DFT results

| Compound | Space group | System | Functional | Remark | Result |
|---|---|---|---|---|---|
| tetragonal MnFe₂PtNi₂ | P4mm, #99 | +1% biaxial strain in the (001) plane | MACE-MPA-0 (machine-learned potential) | - | energy difference ΔE with respect to the unstrained lattice 1.053 meV atom⁻¹; mean in-plane stress σ∥ (positive = tensile) 1.274 GPa |
| SrZn2O3 | Immm | -4.5% biaxial strain in the (001) plane, other dimensions held | PBEsol | - | energy difference ΔE with respect to the unstrained lattice 51.07 meV atom⁻¹; mean in-plane stress σ∥ (positive = tensile) -15.62 GPa |
| Pt7Ni | Fm-3m | -3% uniaxial strain along [111] | EAM (force field) | - | energy difference ΔE with respect to the unstrained lattice 10.82 meV atom⁻¹; uniaxial stress σ (positive in tension) -7.859 GPa |
| cubic Sr₂AlAsO₆ | Fm-3m, #225 | +2% uniaxial strain along [111] | PET-OMat-S (machine-learned potential) | - | energy difference ΔE with respect to the unstrained lattice 4.575 meV atom⁻¹; uniaxial stress σ (positive in tension) 6.516 GPa |
| rhombohedral Sc₂InAlN₄ | R-3m, #166 | +2% uniaxial strain along [0001] | PET-MAD-S 1.6 (machine-learned potential) | - | energy difference ΔE with respect to the unstrained lattice 5.575 meV atom⁻¹; uniaxial stress σ (positive in tension) 8.179 GPa |
| orthorhombic Ga₂AlN₂P | Imm2, #44 | +0.5% biaxial strain in the (100) plane | r²SCAN+D4 | - | energy difference ΔE with respect to the unstrained lattice 0.683 meV atom⁻¹; mean in-plane stress σ∥ (positive = tensile) 1.711 GPa |
| monoclinic As₂Se₃ (arsenic triselenide) | C2/m, #12 | -1.5% uniaxial strain along [010] | r²SCAN+D3(BJ) | - | energy difference ΔE with respect to the unstrained lattice 1.596 meV atom⁻¹; uniaxial stress σ (positive in tension) -1.442 GPa |
| monoclinic In₂SnBi₂ | C2/m, #12 | +1% biaxial strain in the (100) plane | PET-MAD-S 1.6 (machine-learned potential) | doubtful: it relaxed to a cell whose proportions differ from the given one's by over 8% | energy difference ΔE with respect to the unstrained lattice 0.043 meV atom⁻¹; mean in-plane stress σ∥ (positive = tensile) 0.067 GPa |
| tetragonal Ga₂AlN₃ | I-4m2, #119 | -0.8% uniaxial strain along [110] | WC | - | energy difference ΔE with respect to the unstrained lattice 0.373 meV atom⁻¹; uniaxial stress σ (positive in tension) -1.325 GPa |
| rhombohedral Cd₄SSeTe₂ | R3m, #160 | -1% biaxial strain in the (0001) plane | LDA | - | energy difference ΔE with respect to the unstrained lattice 1.565 meV atom⁻¹; mean in-plane stress σ∥ (positive = tensile) -0.855 GPa |
| monoclinic Nb₅Ga | P2/m, #10 | +1.5% uniaxial strain along [100], other dimensions held | MACE-MPA-0 (machine-learned potential) | - | energy difference ΔE with respect to the unstrained lattice 2.711 meV atom⁻¹; uniaxial stress σ (positive in tension) 3.242 GPa |
| tetragonal MgCd₂S₂Se | I-4m2, #119 | +2.4% biaxial strain in the (001) plane, other dimensions held | PBEsol | - | energy difference ΔE with respect to the unstrained lattice 9.738 meV atom⁻¹; mean in-plane stress σ∥ (positive = tensile) 2.670 GPa |
| Cu2GaBTe4 | I-4 | +0.5% uniaxial strain along [100] | rev-vdW-DF2 | - | energy difference ΔE with respect to the unstrained lattice 0.057 meV atom⁻¹; uniaxial stress σ (positive in tension) 0.248 GPa |
| rhombohedral K₂TlAsCl₆ | R3, #146 | +1.6% biaxial strain in the (11-20) plane | r²SCAN | - | energy difference ΔE with respect to the unstrained lattice 0.947 meV atom⁻¹; mean in-plane stress σ∥ (positive = tensile) 0.294 GPa |
| Rh4CuAl3 | R-3m | -0.5% uniaxial strain along [1-100] | PET-MAD-S 1.6 (machine-learned potential) | - | energy difference ΔE with respect to the unstrained lattice 0.241 meV atom⁻¹; uniaxial stress σ (positive in tension) -1.267 GPa |
| monoclinic Ba₆S₅Te | C2/m, #12 | +2.25% shear strain between [001] and [010] | r²SCAN | - | energy difference ΔE with respect to the unstrained lattice 1.323 meV atom⁻¹; shear stress τ 0.540 GPa |
| orthorhombic PdPt₂AgO₆ | Cmmm, #65 | +1.6% biaxial strain in the (001) plane | PET-MAD-S 1.6 (machine-learned potential) | - | energy difference ΔE with respect to the unstrained lattice 6.343 meV atom⁻¹; mean in-plane stress σ∥ (positive = tensile) 5.296 GPa |
| monoclinic Ba₂Bi₂O₇ | C2/m, #12 | -3.6% biaxial strain in the (010) plane | PET-MAD-S 1.6 (machine-learned potential) | - | energy difference ΔE with respect to the unstrained lattice 8.295 meV atom⁻¹; mean in-plane stress σ∥ (positive = tensile) -1.761 GPa |
| monoclinic Rh₅Ge | C2/m, #12 | +3% biaxial strain in the (001) plane, other dimensions held | MACE-MPA-0 (machine-learned potential) | - | energy difference ΔE with respect to the unstrained lattice 39.72 meV atom⁻¹; mean in-plane stress σ∥ (positive = tensile) 13.51 GPa |
| tetragonal Cs₂CuBrCl₆ | I4/mmm, #139 | +1.5% shear strain between [001] and [100] | r²SCAN | - | energy difference ΔE with respect to the unstrained lattice 0.085 meV atom⁻¹; shear stress τ 0.068 GPa |
| Sc2VAsO8 | Amm2 | +2.25% biaxial strain in the (001) plane, other dimensions held | r²SCAN | doubtful: two programs disagree under PBEsol | energy difference ΔE with respect to the unstrained lattice 9.009 meV atom⁻¹ |
| rhombohedral GeSi₈C | R3m, #160 | +0.5% biaxial strain in the (10-10) plane | HSE12s | - | energy difference ΔE with respect to the unstrained lattice 0.645 meV atom⁻¹; mean in-plane stress σ∥ (positive = tensile) 1.145 GPa |
| TiPdGe | P-62m | +1.6% uniaxial strain along [0001] | SevenNet-l3i5 (machine-learned potential) | - | energy difference ΔE with respect to the unstrained lattice 0.728 meV atom⁻¹; uniaxial stress σ (positive in tension) 0.971 GPa |
| rhombohedral NaSbSe₂ | R-3m, #166 | +0.75% biaxial strain in the (11-20) plane | PBEsol | - | energy difference ΔE with respect to the unstrained lattice 0.680 meV atom⁻¹; mean in-plane stress σ∥ (positive = tensile) 0.566 GPa |
| 15R-silicon carbide | - | -0.8% uniaxial strain along [11-20] | Tersoff (force field) | - | energy difference ΔE with respect to the unstrained lattice 0.938 meV atom⁻¹; uniaxial stress σ (positive in tension) -3.621 GPa |